Calculated properties

| crystal | space group | theory | result | experiment |
|---|---|---|---|---|
| CuW3 | #223 | PET-OMAD-S (machine-learned potential) | minimum optical phonon frequency ω_min at the Γ point (imaginary modes negative) 74.13 cm^-1; mean coefficient of linear thermal expansion at T = 300 K 7.487 ×10⁻⁶ K⁻¹; Grüneisen coefficient at a temperature of 300 K 2.149; heat capacity at 300 K under constant pressure 96.76 J/(mol K); S at 298.15 K 146.44 J/(mol K) | - |
| Ca2SrAs2 | #164 | DFT-PBEsol | minimum optical phonon frequency ω_min at the Γ point (imaginary modes negative) 96.79 cm^-1; average ε_∞ 7.497; mean coefficient of linear thermal expansion at T = 300 K 13.43 ×10⁻⁶ K⁻¹; Grüneisen coefficient at a temperature of 300 K 1.146; heat capacity at 300 K under constant pressure 121.15 J/(mol K); S at 298.15 K 188.50 J/(mol K) | - |
| cubic Al3Ti | - | DFT-r2SCAN | minimum optical phonon frequency ω_min at the Γ point (imaginary modes negative) 271.9 cm^-1; mean coefficient of linear thermal expansion at T = 300 K 10.69 ×10⁻⁶ K⁻¹; Grüneisen coefficient at a temperature of 300 K 1.570; heat capacity at 300 K under constant pressure 90.00 J/(mol K); S at 298.15 K 88.48 J/(mol K) | Al3Ti (I4/mmm): linear thermal expansion coefficient 14 10⁻⁶/K; Al3Ti (γ, I4/mmm): standard entropy 94.6 J/(mol K) (298 K); Al3Ti (I4/mmm): heat capacity 98.38 J/(mol K) (298 K) |
| CaO | #194 | PET-OMAD-S (machine-learned potential) | minimum optical phonon frequency ω_min at the Γ point (imaginary modes negative) 199.4 cm^-1; mean coefficient of linear thermal expansion at T = 300 K 9.364 ×10⁻⁶ K⁻¹; in-plane (⊥ c) coefficient of linear thermal expansion at 300 K 7.576 ×10⁻⁶ K⁻¹; c-axis coefficient of thermal expansion (CTE) at 300 K 12.94 ×10⁻⁶ K⁻¹; Grüneisen coefficient at a temperature of 300 K 1.192; heat capacity at 300 K under constant pressure 42.18 J/(mol K) | CaO (Fm-3m): linear thermal expansion coefficient 13.8 10⁻⁶/K (273 to 1973 K), Grüneisen parameter 1.35 (300 K); CaO (NaCl type, Fm-3m): linear thermal expansion coefficient 13.6 10⁻⁶/K (mean coefficient on heating, labelled alpha-1000); CaO (cubic, Fm-3m): linear thermal expansion coefficient 13.8 10⁻⁶/K (293 to 1273 K); CaO (lime, Fm-3m): heat capacity 42.8 J/(mol K) (298 K) |